{"compound": "Ba4AgAuO4F2", "space_group": "C2/m, No. 12", "method": "DFT-r2SCAN", "unit cell volume [Å³]": 539.2, "number of atoms in the cell": 24}
{"compound": "wurtzite-derived Zn3MoN4", "method": "DFT-PBEsol", "unit cell volume [Å³]": 190.8, "number of atoms in the cell": 16}
{"compound": "RhPtIrAl3", "space_group": "P4mm", "method": "DFT-PBEsol", "unit cell volume (6 atoms) [Å³]": 81.92, "volume per atom [Å³]": 13.65}
{"compound": "Au2NiSn", "space_group": "F-43m, No. 216", "method": "DFT (LDA)", "unit cell volume (16 atoms) [Å³]": 258.0, "volume per atom [Å³]": 16.12}
{"compound": "rhombohedral lanthanum orthoferrite", "method": "r2SCAN+rVV10", "unit cell volume (hexagonal axes, 30 atoms) [Å³]": 359.1}
{"compound": "ZrTa3Al2", "space_group": "Fmm2, No. 42", "method": "DFT-r2SCAN", "unit cell volume [Å³]": 429.6, "number of atoms in the cell": 24}
{"compound": "TiRuO4", "space_group": "Cmmm, No. 65", "method": "DFT-r2SCAN", "unit cell volume [Å³]": 126.6, "number of formula units Z": 2, "volume per atom [Å³]": 10.55}
{"compound": "WP2 (tungsten diphosphide)", "space_group": "Cmc21, No. 36", "method": "r2SCAN+SOC", "unit cell volume (12 atoms) [Å³]": 177.4, "volume per atom [Å³]": 14.78}
{"compound": "LiCu2Be3", "space_group": "P6/mmm, No. 191", "method": "DFT-PBE", "unit cell volume (Z = 1) [Å³]": 66.12}
{"compound": "Sr3P2 (strontium phosphide)", "space_group": "P-3m1, No. 164", "method": "vdW-DF3-opt2", "unit cell volume (Z = 1) [Å³]": 149.6}
{"compound": "Pb2CuO4", "space_group": "I4/mmm", "method": "optB86b-vdW", "unit cell volume (Z = 2) [Å³]": 181.8}
{"compound": "ZrTiNbSb", "space_group": "I4/mmm, No. 139", "method": "HISS", "unit cell volume [Å³]": 309.1, "number of formula units Z": 4}
{"compound": "PbS (lead sulphide)", "space_group": "F-43m, No. 216", "method": "N12-SX", "unit cell volume [Å³]": 287.8, "number of atoms in the cell": 8}
{"compound": "cubic zirconium oxide", "method": "rigid-ion Morse (force field)", "unit cell volume [Å³]": 132.1, "number of formula units Z": 4, "volume per atom [Å³]": 11.01}
{"compound": "Sr2LaGaS5", "space_group": "Pna21, No. 33", "method": "DFT-r2SCAN", "unit cell volume [Å³]": 881.6, "number of atoms in the cell": 36}
{"compound": "Ba4Cd4SiGe3", "space_group": "I4mm", "method": "HISS+SOC", "unit cell volume [Å³]": 691.6, "number of formula units Z": 2}
{"compound": "PtCoNiAl3", "space_group": "P4mm, No. 99", "method": "SevenNet-0 (machine-learned potential)", "unit cell volume [Å³]": 77.09, "number of atoms in the cell": 6}
{"compound": "LiAgAu2I8", "space_group": "P-1", "method": "PBE+D3(BJ)", "unit cell volume [Å³]": 386.8, "number of formula units Z": 1}
{"compound": "TiNbS4", "space_group": "R-3m, No. 166", "method": "PET-OMat-S (machine-learned potential)", "unit cell volume (hexagonal axes) [Å³]": 306.2, "number of formula units Z": 3, "volume per atom [Å³]": 17.01}
{"compound": "CoMn", "space_group": "P4/mmm, No. 123", "method": "r2SCAN+rVV10", "unit cell volume [Å³]": 23.73, "number of formula units Z": 1, "volume per atom [Å³]": 11.86}
{"compound": "Al2W3O12", "space_group": "Pbcn", "method": "r2SCAN+D3(BJ)-ATM", "unit cell volume (Z = 4) [Å³]": 1035, "volume per atom [Å³]": 15.22}
{"compound": "CdZnTe2", "space_group": "R-3m, No. 166", "method": "SevenNet-l3i5 (machine-learned potential)", "unit cell volume (hexagonal axes) [Å³]": 316.5, "number of formula units Z": 3, "volume per atom [Å³]": 26.37}
{"compound": "Ga2AlSb3", "space_group": "Imm2, No. 44", "method": "DFT-PBE", "unit cell volume [Å³]": 361.3, "number of formula units Z": 2}
{"compound": "VSbO5", "space_group": "Amm2, No. 38", "method": "DFT (LDA)", "unit cell volume (14 atoms) [Å³]": 170.1, "volume per atom [Å³]": 12.15}